Calculated properties

1. Ag4SO4Te in #198, valence-band holes: HSE06 with spin–orbit coupling (remark: The holes are so heavy that they may hop rather than move in bands, which the calculation assumes) thermopower at 900 K for a doping level of 1e+18 cm⁻³ 787 uV/K, thermopower at 900 K for a doping level of 1e+19 cm⁻³ 589 uV/K, thermopower at 900 K for a doping level of 1e+20 cm⁻³ 391 uV/K, thermopower at 900 K for a doping level of 1e+21 cm⁻³ 193 uV/K
2. SiAs4Te7 in #164, conduction electrons: HSE06 with spin–orbit coupling thermopower at 900 K for a doping level of 1e+20 cm⁻³ -171 uV/K
3. tetragonal CsPb2Cl5 in I4/mcm, electrons: HSE06 with spin–orbit coupling thermopower at 900 K for a doping level of 1e+18 cm⁻³ -710 uV/K, thermopower at 900 K for a doping level of 1e+19 cm⁻³ -512 uV/K, thermopower at 900 K for a doping level of 1e+20 cm⁻³ -317 uV/K, thermopower at 900 K for a doping level of 1e+21 cm⁻³ -140 uV/K
4. Ca4Se3S in #123, valence-band holes: HSE06 with spin–orbit coupling thermopower at 900 K for a doping level of 1e+18 cm⁻³ 630 uV/K, thermopower at 900 K for a doping level of 1e+19 cm⁻³ 432 uV/K, thermopower at 900 K for a doping level of 1e+20 cm⁻³ 241 uV/K, thermopower at 900 K for a doping level of 1e+21 cm⁻³ 91 uV/K
5. AgY2P2O in #12, conduction electrons: r²SCAN with spin–orbit coupling (remark: The undoped crystal's own electrons and holes change the coefficient by 10 μV/K or more up to 10¹⁹ per cm³ at 300 K, up to 10²⁰ at 600 K and up to 10²⁰ at 900 K, and the second set's often at heavier doping and lower temperature too. Those values hang on the gap, and on giving electrons and holes the same relaxation time. r2SCAN usually makes a gap too narrow. HSE06 gives these bands a gap of 0.35 eV) thermopower at 900 K for a doping level of 1e+18 cm⁻³ -1 uV/K, thermopower at 900 K for a doping level of 1e+19 cm⁻³ -18 uV/K, thermopower at 900 K for a doping level of 1e+20 cm⁻³ -112 uV/K, thermopower at 900 K for a doping level of 1e+21 cm⁻³ -45 uV/K
6. Ca4(CN2)N2 in Pnma, holes: r²SCAN with spin–orbit coupling thermopower at 900 K for a doping level of 1e+18 cm⁻³ 802 uV/K, thermopower at 900 K for a doping level of 1e+19 cm⁻³ 604 uV/K, thermopower at 900 K for a doping level of 1e+20 cm⁻³ 406 uV/K, thermopower at 900 K for a doping level of 1e+21 cm⁻³ 208 uV/K
7. GaLuO3 in #194, valence-band holes: HSE06 with spin–orbit coupling thermopower at 900 K for a doping level of 1e+18 cm⁻³ 773 uV/K, thermopower at 900 K for a doping level of 1e+19 cm⁻³ 575 uV/K, thermopower at 900 K for a doping level of 1e+20 cm⁻³ 380 uV/K, thermopower at 900 K for a doping level of 1e+21 cm⁻³ 206 uV/K
8. GaMg2CuS4 in #121, conduction electrons: r²SCAN with spin–orbit coupling thermopower at 900 K for a doping level of 1e+18 cm⁻³ -471 uV/K, thermopower at 900 K for a doping level of 1e+19 cm⁻³ -278 uV/K, thermopower at 900 K for a doping level of 1e+20 cm⁻³ -129 uV/K
9. Mg2SiO4 in #164, conduction electrons: HSE06 with spin–orbit coupling thermopower at 900 K for a doping level of 1e+18 cm⁻³ -524 uV/K, thermopower at 900 K for a doping level of 1e+19 cm⁻³ -328 uV/K, thermopower at 900 K for a doping level of 1e+20 cm⁻³ -148 uV/K
10. ZnIr2B2 in #139, valence-band holes: r²SCAN with spin–orbit coupling (remark: The undoped crystal's own electrons and holes change the coefficient by 10 μV/K or more up to 10²¹ per cm³ at 300 K, up to 10²¹ at 600 K and up to 10²¹ at 900 K, and the second set's often at heavier doping and lower temperature too. Those values hang on the overlap, and on giving electrons and holes the same relaxation time. r2SCAN can close a real gap. HSE06 gives these bands no gap) thermopower at 900 K for a doping level of 1e+18 cm⁻³ 7 uV/K, thermopower at 900 K for a doping level of 1e+19 cm⁻³ 8 uV/K, thermopower at 900 K for a doping level of 1e+20 cm⁻³ 9 uV/K, thermopower at 900 K for a doping level of 1e+21 cm⁻³ 23 uV/K
11. C14H16N2O8Zn in P-1, electrons: HSE06 with spin–orbit coupling thermopower at 900 K for a doping level of 1e+18 cm⁻³ -703 uV/K, thermopower at 900 K for a doping level of 1e+19 cm⁻³ -505 uV/K, thermopower at 900 K for a doping level of 1e+20 cm⁻³ -306 uV/K, thermopower at 900 K for a doping level of 1e+21 cm⁻³ -103 uV/K
12. La4Ti3O12 in R-3, electrons: r²SCAN with spin–orbit coupling thermopower at 900 K for a doping level of 1e+18 cm⁻³ -856 uV/K, thermopower at 900 K for a doping level of 1e+19 cm⁻³ -658 uV/K, thermopower at 900 K for a doping level of 1e+20 cm⁻³ -459 uV/K, thermopower at 900 K for a doping level of 1e+21 cm⁻³ -258 uV/K
13. β-Li2TiO3 in C2/c, electrons: HSE06 with spin–orbit coupling thermopower at 900 K for a doping level of 1e+18 cm⁻³ -809 uV/K, thermopower at 900 K for a doping level of 1e+19 cm⁻³ -611 uV/K, thermopower at 900 K for a doping level of 1e+20 cm⁻³ -413 uV/K, thermopower at 900 K for a doping level of 1e+21 cm⁻³ -222 uV/K
14. SrH4P2O4 in #15, conduction electrons: r²SCAN with spin–orbit coupling thermopower at 900 K for a doping level of 1e+18 cm⁻³ -771 uV/K, thermopower at 900 K for a doping level of 1e+19 cm⁻³ -573 uV/K, thermopower at 900 K for a doping level of 1e+20 cm⁻³ -375 uV/K, thermopower at 900 K for a doping level of 1e+21 cm⁻³ -182 uV/K
15. LaNbO4 in I41/a, holes: r²SCAN with spin–orbit coupling thermopower at 900 K for a doping level of 1e+18 cm⁻³ 865 uV/K, thermopower at 900 K for a doping level of 1e+19 cm⁻³ 666 uV/K, thermopower at 900 K for a doping level of 1e+20 cm⁻³ 468 uV/K, thermopower at 900 K for a doping level of 1e+21 cm⁻³ 270 uV/K
16. svyatoslavite (Al2CaSi2O8), valence-band holes: HSE06 with spin–orbit coupling (remark: The holes are so heavy that they may hop rather than move in bands, which the calculation assumes) thermopower at 900 K for a doping level of 1e+18 cm⁻³ 804 uV/K, thermopower at 900 K for a doping level of 1e+19 cm⁻³ 605 uV/K, thermopower at 900 K for a doping level of 1e+20 cm⁻³ 407 uV/K, thermopower at 900 K for a doping level of 1e+21 cm⁻³ 212 uV/K